DFT results

- LaFeIrSi2 (#22), ordered F222 structure: r2SCAN meta-GGA formation enthalpy -0.81 eV/atom
- Mn2AlSi (#139): r2SCAN meta-GGA mean atomic volume 12.9 Å^3/atom
- BaSi7P10 (P1): r2SCAN meta-GGA (remark: signs depend on the cell's orientation) piezoelectric stress coefficient e11 0.10 C/m2, piezoelectric stress coefficient e12 0.10 C/m2, piezoelectric stress coefficient e13 -0.11 C/m2, piezoelectric stress coefficient e14 -0.04 C/m2, piezoelectric stress coefficient e15 0.14 C/m2, piezoelectric stress coefficient e16 -0.01 C/m2
- Rb3TlPu2Se6 (#12): r2SCAN+rVV10 electron mass parallel to the a-axis 5.4 mₑ, electron effective mass along [010] 18 mₑ
- CsTiBr3 (#12): r2SCAN+U+rVV10 root-mean-square displacement of cesium atoms along a at 298 K 0.166 Å, rms displacement of Cs along the b axis at 298 K 0.167 Å, √⟨u_c²⟩ of Cs at 298 K 0.209 Å, root-mean-square displacement of titanium atoms along a at 298 K 0.132 Å, rms displacement of Ti along the b axis at 298 K 0.132 Å, √⟨u_c²⟩ of Ti at 298 K 0.139 Å
- Ni2Ta9S6 (#189), dilute substitutional B on the S site: r2SCAN meta-GGA solution energy referenced to the solute chemical potential at saturation 1.94 eV, ΔV -5.0 Å³ per solute atom
- La2IrSi3 (#69): r2SCAN meta-GGA calculated E_gap 0.00 eV
- SrPdZnGe2 (I-4m2): r2SCAN meta-GGA Pd–Ge nearest-neighbor distance 2.56 Å, Zn–Ge nearest-neighbor distance 2.56 Å, Sr–Ge nearest-neighbor distance 3.31 Å
- Ca2YMgS4 (#10): r2SCAN meta-GGA (remark: metallic, and in good metals electrons carry most of the heat) bulk/shear modulus ratio 1.54, speed of sound (longitudinal) 6.61 km s⁻¹, S-wave velocity VS 3.90 km s⁻¹, average sound speed v_avg 4.32 km s⁻¹, Debye temp. 465 K, minimal lattice thermal conductivity (k_min) 1.0 W m-1 K-1
- ScPSe3S (#2): r2SCAN+rVV10 shifted to the HSE06 gap index of refraction at 589 nm for light polarized 46° from the c-axis 2.68, n (λ = 589 nm, E at 41° to b) 2.80, refractive index n for 589 nm light polarised nearly normal to the b–c plane 3.12
- Zn3Mo2O9 (#11), substitutional Ir on the Zn site (site 2 of 3), 1 of 6 replaced: vdW-DF-C09 calculated HOMO-LUMO energy gap ΔEHL 0.785 eV
- Mn4GeAs3 (Pmm2): r2SCAN+SOC Ge orbital moment for magnetization along the c axis -0.002 Bohr magnetons, μ_orb of Ge (spins ∥ a) -0.002 Bohr magnetons
- SnZnS2 (P63mc), sheet, 4 layers: rVV10 cleavage energy 1.13 J/m²
- anti-ThCr2Si2-type Gd2BiO2, ε_[001] = +0.5%, uniaxial: HSE06 hybrid DFT calculated E_gap 0.00 eV
- monoclinic LaNbO4 (22-1) covered by H-phase Ti2AlN (0001): r2SCAN+rVV10 smallest cross-interface atomic separation 1.98 Å, interface dipole potential step ΔV 1.34 eV
- Ca2FeSbO6 (#14), (0 0 1) slab, outermost layer Ca2O2, subsurface 2 O and, on the other side, outermost layer 2 O, subsurface FeSb: r2SCAN+U mean surface excess energy per unit area 1.38 J/m², energy of occupied surface states above the valence band maximum 0.25 eV, empty surface state depth below EC 0.44 eV, isotropic part of the mean tensile surface stress 1.4 N/m
- monoclinic MgWO4 (010) covered by InSe (0001) (P63/mmc): r2SCAN+rVV10 work per unit area to separate the interface into two free surfaces 0.29 J/m², smallest cross-interface atomic separation 3.14 Å, interface dipole potential step ΔV 0.00 eV
- Sc2TeO6 (P42/mnm), (110) surface: r2SCAN meta-GGA surface formation energy 1.20 J/m²
- Ca3Mg11 (#71): r2SCAN meta-GGA avg. Bader charge (Ca) 1.30 e, avg. Bader charge (Mg) -0.35 e
- TiTa3O6 (#148), (21-34) slab, outermost layer TiTa3O6, subsurface TiTa3O6, from the bulk band edges: r2SCAN+U surface electron affinity 3.06 eV
- Bi3SbSe2Te4 (#6), +2% (010) biaxial strain: PET-MAD-S 1.6+D3(BJ) (machine-learned potential) mean atomic volume 33.1 Å^3/atom
- ZrMoSn2S8 (C2/m): r2SCAN meta-GGA density of states within about 0.4 eV of the Fermi energy 0.431 states/eV per atom
- cubic GaAs (111)B covered by hexagonal CaAgP (10-10): r2SCAN+rVV10 work per unit area to separate the interface into two free surfaces 1.80 J/m², smallest cross-interface atomic separation 2.35 Å
- Ca3Mg7Ga4 (#12): r2SCAN meta-GGA K0 43 GPa